Computed values

Formula	Space group	Theory	Specific heat capacity at 300 K [J/g·K]
CaFeO2	P-421m	r2SCAN+U	0.655
Hf3ZrO8	P1	r2SCAN	0.304
GeSi₇	P4̄3m, cubic	r2SCAN	0.602
orthorhombic perovskite gadolinium orthogallate	-	r2SCAN	0.366
YAG (yttrium aluminium garnet)	Ia3̄d, cubic	r2SCAN	0.593
MoSeS	P-3m1	r2SCAN+rVV10	0.318
lithium niobate-type magnesium titanium trioxide	-	r2SCAN	0.772
dolomite-type SrSnB₂O₆	-	r2SCAN	0.496
orthorhombic perovskite strontium hafnium oxide	Pnma, orthorhombic	r2SCAN	0.330